When InTiZr2N (space group P4/mmm) is calculated with DFT-r2SCAN, the energy above hull is 37 meV/atom, the cohesive energy is 5.67 eV/atom, the states at Fermi level is 0.35 per eV per atom, the unenhanced Sommerfeld coefficient is 4.10 mJ/(mol K²) and the density is 6.94 g/cm³. We ran DFT-r2SCAN on Ga3Na4Ge3O12I (space group P-43n) and found that its isochoric heat capacity (50 K) is 99 J/(mol K), its isochoric heat capacity (100 K) is 221 J/(mol K), its isochoric heat capacity (200 K) is 363 J/(mol K), its isochoric heat capacity (298 K) is 439 J/(mol K), its isochoric heat capacity (600 K) is 527 J/(mol K) and its isochoric heat capacity (1000 K) is 557 J/(mol K). We ran PBEsol+DMFT on CuNi2S6 (space group C2/m) (on the lattice of Ni2CuSe6) and found that its electronic heat capacity coefficient γ is 9.117 mJ/(mol K²). When full-Heusler AuBa2Sb is calculated with r²SCAN+rVV10, the vibrational entropy (50 K) is 58.8 J/(mol K), the vibrational entropy (100 K) is 116.4 J/(mol K), the vibrational entropy (200 K) is 182.0 J/(mol K), the vibrational entropy (298 K) is 221.2 J/(mol K), the vibrational entropy (600 K) is 290.4 J/(mol K) and the vibrational entropy (1000 K) is 341.6 J/(mol K). When Ca4P6N12S (space group I-43m) is calculated with DFT-r2SCAN, the vibrational entropy (50 K) is 18 J/(mol K), the vibrational entropy (100 K) is 76 J/(mol K), the vibrational entropy (200 K) is 207 J/(mol K), the vibrational entropy (298 K) is 331 J/(mol K), the vibrational entropy (600 K) is 628 J/(mol K) and the vibrational entropy (1000 K) is 890 J/(mol K). We ran PBEsol+DMFT on RuNb2 (space group P-3m1) and found that its electronic heat capacity coefficient γ is 3.747 mJ/(mol K²). When Al3Pd2CuZr3 (space group P-62m) is calculated with PBEsol+DMFT, the electronic heat capacity coefficient γ is 12.717 mJ/(mol K²). As measured, HfCl4 (P2/c) has a heat capacity of 120.5 J/(mol K) (single crystal, 298 K). When hafnium(IV) chloride (HfCl4) (space group P2/c) is calculated with r²SCAN+rVV10, the isochoric heat capacity (50 K) is 45.0 J/(mol K), the isochoric heat capacity (100 K) is 78.0 J/(mol K), the isochoric heat capacity (200 K) is 106.5 J/(mol K), the isochoric heat capacity (298 K) is 115.5 J/(mol K), the isochoric heat capacity (600 K) is 122.0 J/(mol K) and the isochoric heat capacity (1000 K) is 124.0 J/(mol K). When Ba2PdP2O8 (space group C2/m) is calculated with DFT-r2SCAN, the vibrational entropy (50 K) is 27 J/(mol K), the vibrational entropy (100 K) is 84 J/(mol K), the vibrational entropy (200 K) is 188 J/(mol K), the vibrational entropy (298 K) is 270 J/(mol K), the vibrational entropy (600 K) is 451 J/(mol K) and the vibrational entropy (1000 K) is 603 J/(mol K). We ran DFT-r2SCAN on BiIn2Mg3 (space group P4/mmm) and found that its energy above hull is 110 meV/atom, its cohesive energy is 2.13 eV/atom, its states at Fermi level is 0.39 per eV per atom, its unenhanced Sommerfeld coefficient is 5.58 mJ/(mol K²), its density is 5.86 g/cm³ and its formation energy with spin-orbit coupling is -0.086 eV/atom. When amorphous Ge–Sb–Te–Se (28 at.% Ge, 16 at.% Sb, 29 at.% Te and 27 at.% Se) is calculated with r²SCAN+rVV10 (remark: a learned potential made the glass), the vibrational entropy at 300 K is 5.39 k_B per atom and the zero-point energy is 22.1 meV/atom. When Cu5Pt4Ni2 (space group P2/m) is calculated with DFT-r2SCAN, the energy above hull is 88 meV/atom, the cohesive energy is 4.75 eV/atom, the states at Fermi level is 0.63 per eV per atom, the unenhanced Sommerfeld coefficient is 16.4 mJ/(mol K²), the density is 14.06 g/cm³ and the formation energy with spin-orbit coupling is -0.058 eV/atom. We ran PET-OMAD-S (machine-learned potential) on A15 Mo3Pt (space group Pm-3n) and found that its mean linear thermal expansion coefficient at 300 K is 7.276 10⁻⁶/K, its mean Grüneisen parameter at 300 K is 2.272, its heat capacity at constant pressure at 300 K is 95.96 J/(mol K) and its entropy at 298.15 K is 134.72 J/(mol K). We ran PBEsol+DMFT on B2 cobalt monoaluminide (CoAl) (+2.4% shear strain between [110] and [001]) and found that its electronic heat capacity coefficient γ is 2.136 mJ/(mol K²). When a (001)-oriented NiLaGe2 surface (space group Cmcm) (4.2 Å film) is calculated with PBEsol+DMFT, the electronic heat capacity coefficient γ is 6.060 mJ/(mol K²). When Ir2RuCr (space group P4/mmm) is calculated with DFT-r2SCAN, the energy above hull is 21 meV/atom, the cohesive energy is 6.17 eV/atom, the states at Fermi level is 0.71 per eV per atom, the unenhanced Sommerfeld coefficient is 6.68 mJ/(mol K²), the density is 16.3 g/cm³ and the formation energy with spin-orbit coupling is -0.170 eV/atom.